First-principles data

Crystal  Symmetry  Method  Result
C10H9N3O2  P21, No. 4  r2SCAN+rVV10  nearest-neighbour H–O distance 1.02 Å; nearest-neighbour C–H distance 1.08 Å; nearest-neighbour C–O distance 1.22 Å; nearest-neighbour C–N distance 1.32 Å; shortest C–C distance 1.39 Å
BaErReN4  P21/m, No. 11  r²SCAN  nearest-neighbour Re–N distance 1.77 Å; nearest-neighbour Er–N distance 2.30 Å; nearest-neighbour Ba–N distance 2.67 Å
LaAuGa2Al  Imm2, No. 44  r²SCAN  nearest-neighbour Au–Al distance 2.54 Å; nearest-neighbour Au–Ga distance 2.54 Å; nearest-neighbour La–Ga distance 3.23 Å
VTeI  P21/m, No. 11  r2SCAN+rVV10  nearest-neighbour V–Te distance 2.63 Å; nearest-neighbour V–I distance 2.85 Å
Sr2PdAg2  C2/m  r²SCAN  nearest-neighbour Pd–Ag distance 2.73 Å; nearest-neighbour Sr–Ag distance 3.19 Å; nearest-neighbour Sr–Pd distance 3.21 Å
Zr5CuPb3  P63/mcm  r²SCAN  nearest-neighbour Zr–Cu distance 2.69 Å; shortest Zr–Zr distance 2.97 Å; nearest-neighbour Zr–Pb distance 2.99 Å
Na2Sn3Te6  C2/m, No. 12  r2SCAN+rVV10  nearest-neighbour Sn–Te distance 2.98 Å; nearest-neighbour Na–Te distance 3.19 Å
α-copper pyrovanadate  -  r²SCAN  nearest-neighbour V–O distance 1.66 Å; nearest-neighbour Cu–O distance 1.90 Å